{"formula": "Lu₆MnBi₂", "sg": "P-62m", "xc": "r2SCAN", "volume of the unit cell [Å³]": 239.3, "number of atoms in the cell": 9}
{"formula": "Gd3Si7", "sg": "Cmmm", "xc": "HSE06", "cell volume (20 atoms) [Å³]": 384.5}
{"formula": "L21 NbRu₂Al", "xc": "r2SCAN", "volume of the conventional unit cell (Z = 4) [Å³]": 233.1, "volume per atom [Å³]": 14.57}
{"formula": "La₄Ga₆O₁₅", "sg": "Ima2", "xc": "r2SCAN", "volume of the unit cell (100 atoms) [Å³]": 1357}
{"formula": "In2Al3AsBi4", "sg": "R3m", "xc": "r2SCAN", "unit cell volume (hexagonal axes, Z = 3) [Å³]": 979.3}
{"formula": "Ag₃AlGe₂", "sg": "Pmma", "xc": "r2SCAN", "volume of the conventional unit cell (72 atoms) [Å³]": 1354}
{"formula": "Pd₆SnSbTe", "sg": "I4mm", "xc": "r2SCAN", "cell volume V [Å³]": 337.9, "number of formula units Z": 2, "volume per atom [Å³]": 18.77}
{"formula": "GeO", "sg": "Fm-3m", "xc": "MACE-MPA-0 (machine-learned potential)", "volume of the unit cell (8 atoms) [Å³]": 109.6, "volume per atom [Å³]": 13.70}
{"formula": "Ta₄Al₃", "sg": "P6/mmm", "xc": "r2SCAN", "unit cell volume (7 atoms) [Å³]": 115.8}
{"formula": "Na4LiSbO5", "sg": "Cm", "xc": "PBEsol", "unit-cell volume (Z = 2) [Å³]": 281.3}
{"formula": "KSrLa3Te10", "sg": "I4mm", "xc": "rev-vdW-DF2", "cell volume V [Å³]": 993.3, "number of atoms in the cell": 30, "volume per atom [Å³]": 33.11}
{"formula": "LaBi2O4Cl", "sg": "P4/mmm", "xc": "optB88-vdW", "remark": "doubtful: the cell isn't fully relaxed", "unit cell volume [Å³]": 149.1, "number of atoms in the cell": 8, "volume per atom [Å³]": 18.64}